First-principles data

| formula | symmetry | case | theory | K_0 [GPa] | experiment |
|---|---|---|---|---|---|
| Pd2Fe6LaNaSb24 | R-3, No. 148 | - | PBEsol | 96 | - |
| NiPt4Fe5 | P4/mmm, No. 123 | - | PET-OMat-S (machine-learned potential) | 157 | - |
| FeCl2 | C2/m | - | r²SCAN+U+rVV10 | 26 | FeCl2 (R-3m): bulk modulus = 35.3 GPa |
| PdPtCuAg | R3m | - | r²SCAN | 175 | - |
| Mg5ZnSe | P4/mmm | - | PBEsol | 40 | - |
| IrLa2Te | R-3m, No. 166 | - | r²SCAN+rVV10 | 70 | - |
| Na2KCsTe2 | P4mm, No. 99 | - | PBEsol | 17 | - |
| Cr2CoGeO6 | R3, No. 146 | - | r²SCAN+U | 221 | - |
| NiGaCr4S8 | F-43m | - | r²SCAN | 93 | - |
| AuCoTa | Cmcm, No. 63 | - | r²SCAN | 194 | - |
| LaYSbBi | R3m | - | r²SCAN | 57 | - |
| Y5Rh2Bi | I4/mcm | - | r²SCAN | 60 | - |
| InAl3As3Bi | P3m1 | - | BEEF-vdW | 51 | - |
| Ir4La2Ge3As | P-4m2, No. 115 | - | r²SCAN | 163 | - |
| YKS2 | P63/mmc, No. 194 | - | r²SCAN | 47 | - |
| Ru5Ta4 | I4/mmm, No. 139 | - | r²SCAN | 253 | - |
| Pd5Y4Ca | P4/mmm, No. 123 | - | r²SCAN | 83 | - |
| Pt10CaSr | Pmmm, No. 47 | - | r²SCAN | 180 | - |
| SnBr4·5H2O | C2/c | - | r²SCAN+rVV10 | 18 | - |
| CdHg2ZnTe4 | Pmm2 | - | PBEsol | 43 | - |
| In2Al2AsBi3 | R3m, No. 160 | - | PBEsol | 43 | - |
| Sn4PbTe5 | C2/m, No. 12 | - | PET-MAD-S 1.6 (machine-learned potential) | 38 | - |
| AlTaHf | P63/mmc, No. 194 | at the lattice parameters of HfZrAl | HSE06 | 101 | - |
| rubidium hexafluororuthenate(V) | R-3m, No. 166 | - | r²SCAN | 19 | - |
| Ba3GeS5 | I4/mcm | - | r²SCAN+rVV10 | 44 | - |
| Cd5MgS2Te4 | P3m1, No. 156 | - | PET-OMat-S (machine-learned potential) | 39 | - |
| GaZn2Pd4Ti | P4/mmm, No. 123 | - | r²SCAN | 165 | - |
| Ca4Cu4Si3 | Cmcm | - | r²SCAN | 67 | - |
| Ca3ZnAl3 | C2/m | - | r²SCAN | 43 | - |
| Ba2Sc2Mg15 | R-3m | - | r²SCAN | 33 | - |
| InCuTb2C | P4/mmm, No. 123 | - | SevenNet-0 (machine-learned potential) | 86 | - |
| C14 Laves phase Mg2Dy | P63/mmc, No. 194 | - | r²SCAN | 45 | - |